DFT results

* C$_{12}$H$_{14}$N$_{4}$S$_{2}$ (space group P$\bar{1}$): r2SCAN+rVV10 G-modulus 5.4 GPa, tensile modulus 14.1 GPa, Poisson's ratio σ 0.30, mass per unit volume 1.46 g/cm³, bulk modulus (K) 10.9 GPa, universal elastic anisotropy (A$_{U}$) 3.8
* h-boron nitride, W-for-B substitution (W$_{\mathrm{B}}$): DD-RSH-CAM (+3/+2) thermodynamic transition level above the valence band edge 0.01 eV, (+3/+2) thermodynamic transition level below the conduction band edge 6.73 eV, (+2/+1) thermodynamic transition level above the valence band edge 1.33 eV, (+2/+1) thermodynamic transition level below the conduction band edge 5.41 eV, (+1/0) thermodynamic transition level above the valence band edge 3.83 eV, (+1/0) thermodynamic transition level below the conduction band edge 2.91 eV
* Cd1 Cs2 F6 Rb1 (space group Fm$\bar{3}$m): r²SCAN bare conduction-electron plasma energy E$_{p}$ 1.23 eV, position of the lowest plasmon resonance 0.84 eV, above-plasmon transparency window width 0.38 eV, α$_{s}$ (opaque sample) 86 %, luminous transmittance T$_{lum}$ for a 10 nm thin film 78 %, average interband dielectric loss factor ε″ over the 800–2500 nm band 0.51
* Mg4 S1 Se2 Te1 (space group R3m): PBEsol ε$_{s}$ 7.5
* mullite-type Al$_{5}$O$_{6}$(BO$_{3}$), n-type conduction: r2SCAN with spin–orbit coupling thermopower at 900 K for a doping level of 1e+18 cm⁻³ -546 μV K⁻¹, thermopower at 900 K for a doping level of 1e+19 cm⁻³ -350 μV K⁻¹, thermopower at 900 K for a doping level of 1e+20 cm⁻³ -166 μV K⁻¹
* Al20 Sc1 V2 (space group Fd$\bar{3}$m): r²SCAN reflectance dip wavelength 540 nm, reflectance at the local minimum of the reflection spectrum 63 %
* Ca2 Cu3 Ga5 (space group Ibam): r²SCAN absorption cross section per particle volume (C$_{abs}$/V) for a small sphere immersed in water, 400 to 700 nm 24 μm²/μm³, absorption cross section per particle volume (C$_{abs}$/V) for a small sphere immersed in water, 700 to 1350 nm 4.4 μm²/μm³
* amorphous Si$_{0.103}$C$_{0.808}$N$_{0.09}$:H (22 at.% H, density 1.987 g/cm³): r2SCAN+rVV10 (remark: a learned potential made the glass; this method failed its lab check; its conductivities tend to be low) vibrational thermal conductivity at 100 K in the Allen–Feldman model 0.361 W m-1 K-1, vibrational thermal conductivity at 150 K in the Allen–Feldman model 0.575 W m-1 K-1, vibrational thermal conductivity at 200 K in the Allen–Feldman model 0.755 W m-1 K-1, vibrational thermal conductivity at 250 K in the Allen–Feldman model 0.901 W m-1 K-1, vibrational thermal conductivity at 400 K in the Allen–Feldman model 1.19 W m-1 K-1, vibrational thermal conductivity at 500 K in the Allen–Feldman model 1.29 W m-1 K-1
* Ga3 Sc1 Zn2 (space group Cmmm): r²SCAN elastic stiffness constant C$_{11}$ 148 GPa, elastic stiffness constant C$_{12}$ 53.0 GPa, elastic stiffness constant C$_{13}$ 54.0 GPa, elastic stiffness constant C$_{22}$ 139 GPa, elastic stiffness constant C$_{23}$ 55.6 GPa, elastic stiffness constant C$_{33}$ 157 GPa
* Ca3 Pt2 (space group R$\bar{3}$): r²SCAN Im ε$_{inter}$ at ħω = 0.5 eV 53, Im ε$_{inter}$ at ħω = 0.75 eV 40, Im ε$_{inter}$ at ħω = 1 eV 28, Im ε$_{inter}$ at ħω = 1.25 eV 21, Im ε$_{inter}$ at ħω = 1.5 eV 17, Im ε$_{inter}$ at ħω = 2 eV 12
* Au1 Sb1 Se2 (space group R$\bar{3}$m): r2SCAN+rVV10 electron density-of-states effective mass 1.1 m₀, effective DOS N$_{c}$ (T = 300 K) 2.9e+19 cm^-3, energy separation to the next conduction band 1.05 eV, hole effective mass m$_{h}$* 0.63 m₀, m$_{dh}$* 4.3 m₀, effective density of states for holes at T = 300 K 2.3e+20 cm^-3
* Ag1 Al9 Sc2 (space group P4/mmm): r²SCAN ρλ product along the least favorable axis 21.7 ×10⁻¹⁶ Ω m²
* P213 PtAl(110) on P63mc CdSe(11-20): r2SCAN+rVV10 shortest interatomic distance across the interface 2.35 Å, dipole potential step across the interface -0.37 eV
* Mg5 S2 Te4 Zn1 (space group P3m1): r²SCAN (remark: without LO-TO splitting) highest optical phonon frequency at Γ 374 cm⁻¹
* Ga1 Mg1 O4 V1 (101) (space group Imma), terminated by half a plane of O, with Ga beneath, from the bulk band edges: HSE06 VBM depth below vacuum 6.86 eV
* Sb1 Se2 Zr2 (space group R$\bar{3}$m): r2SCAN+rVV10 energy cost of exfoliation per unit area (ΔE$_{exf}$) 20.9 meV Å⁻², energy of exfoliation 55 meV per atom, monolayer DOS at E$_{F}$ 0.53 per eV per atom, monolayer work function 4.87 eV, single-layer thickness (outermost atoms, center to center) 6.63 Å
* Y2BiPuO8 (space group Cmmm): r²SCAN spacing between the uppermost valence band and the next one of like spin 0.79 eV
* Co2 Ge1 Mn1 (space group P4/mmm): r²SCAN ρλ product along the least favorable axis 18.0 ×10⁻¹⁶ Ω m², degree of transport spin polarisation 100 %
* As2 Bi1 La4 Se1 (space group P2/m): r2SCAN+rVV10 V$_{zz}$(Bi) 2.75 ×10²¹ V/m², EFG asymmetry parameter η at the Bi site 0.65, Bi quadrupolar coupling constant C$_{Q}$ (absolute value) 28.0 MHz, maximum bismuth nuclear quadrupole resonance (NQR) frequency 4.50 MHz, V$_{zz}$(Se) -1.82 ×10²¹ V/m², EFG asymmetry parameter η at the Se site 0.05
* Sc4SbTe3 (space group I4/mmm), (101) surface, ending in ScTe over ScSb: r2SCAN+rVV10 work function Φ 3.32 eV
* F6 Na2 Ni1 Zn1 (space group P2$_{1}$/c): r2SCAN+U m$_{e}$* 3.80 m₀
* Ba3 Mg1 O6 Rh1 (space group R$\bar{3}$c): r2SCAN shifted to the HSE06 gap n$_{o}$(589 nm) 1.89, n (E ∥ c, λ = 589 nm) 0.97
* Br1 Mo1 Nd1 O4 (space group P$\bar{1}$), Mn-for-Mo substitution (Mn$_{\mathrm{Mo}}$), site 2i at 0.23 0.82 0.13, in the growth that favours it most: r2SCAN with HSE06 band edges E$_{form}$ at the VBM (q = 0) 4.04 eV, E$_{form}$ at the VBM (q = -1) 4.95 eV, E$_{form}$ at the VBM (q = -2) 7.69 eV, E$_{form}$ at the VBM (q = -3) 10.78 eV
* Al1 Sc1 Y2 (space group Imm2): r²SCAN Im ε$_{inter}$ at ħω = 0.5 eV 57, Im ε$_{inter}$ at ħω = 0.75 eV 37, Im ε$_{inter}$ at ħω = 1 eV 29, Im ε$_{inter}$ at ħω = 1.25 eV 22, Im ε$_{inter}$ at ħω = 1.5 eV 22, Im ε$_{inter}$ at ħω = 2 eV 18